Calculated properties

When the 99Ru Mössbauer spectrum of tetragonal Pt4RhRu4 (space group I4/mmm) is calculated with r2SCAN, the Ru Mössbauer isomer shift with respect to ruthenium metal is -0.14 mm/s, the Ru quadrupole interaction eQV_zz is -0.13 mm/s, the principal EFG component V_zz at the Ru site is -1.63 ×10²¹ V/m² and the Ru-site field-gradient asymmetry parameter is 0.57.
When the Ti 2p3/2 core level of rhombohedral TiBaO3 is calculated with HSE06, the E_B referred to the valence-band maximum (VBM) is 455.28 eV.
When tetragonal VSb2 (space group I4/mcm) is calculated with PET-OMat-S (machine-learned potential), the lowest optical phonon frequency at Γ (imaginary shown as negative) is 95.73 1/cm.
When tetragonal Mo4Hf3 (space group I4/mmm) is calculated with r2SCAN, the density of electronic states g(E) within roughly 0.2 eV on either side of the Fermi level is 1.259 states/eV per atom.
We ran r2SCAN on monoclinic PrBaLiO3 (space group P2_1/m) and found that its effective mass of electrons along the crystallographic b axis is 0.41 m0, its electron effective mass in a direction tilted 3 degrees from the c axis is 0.51 m0 and its effective electron mass at 3° to the a* axis is 3.5 m0.
We ran r2SCAN+rVV10 on Pnma ZrGe(010) on Cmcm TlI(010) (remark: this method failed a lab check: work of separation) and found that its W_sep is 0.811 J/m^2.
When rhombohedral Sm3NdNa4Se8 (space group R-3m) is calculated with HSE06 (remark: 4f levels left out), the theoretical band-gap energy is 2.53 eV.
We ran the study of a defect in DD-RSH-CAM (with r2SCAN's lattice and size correction) on interstitial Zn (Zn_{i}) in orthorhombic SnAl2O4 (space group Ama2) and found that its E_C − E_D (DD-RSH-CAM) is 1.87 eV, its defect acceptor level above the VBM (DD-RSH-CAM) is 4.27 eV and its deepest defect level from the nearest band edge (DD-RSH-CAM) is 1.87 eV.
We ran r2SCAN+SOC on holes in orthorhombic PdSr2F6 (space group Cmce) (remark: The holes are so heavy that they may hop rather than move in bands, which the calculation assumes) and found that its thermoelectric power (TEP) at 300 K with doping of 1e+18 per cubic centimetre is 823 μV K⁻¹, its thermoelectric power (TEP) at 300 K with doping of 1e+19 per cubic centimetre is 625 μV K⁻¹, its thermoelectric power (TEP) at 300 K with doping of 1e+20 per cubic centimetre is 426 μV K⁻¹ and its thermoelectric power (TEP) at 300 K with doping of 1e+21 per cubic centimetre is 222 μV K⁻¹.
We ran r2SCAN+U shifted to the HSE06 gap on monoclinic CrMn2Na2O6 (space group C2) and found that its refractive index at 589 nm approximately along c* is 1.92, its real part of the refractive index at 589 nm with the electric field 8° off the a axis is 2.20 and its refractive index n along [010] at λ = 589 nm is 2.31.
When the interface between TiSi2 and AlGaAs2(001) is calculated with r2SCAN, the interfacial energy is 1.34 J/m^2.
We ran PBEsol+D3(BJ) on cubic SnInAs (space group F-43m) and found that its ΔH_f is 0.22 eV atom⁻¹.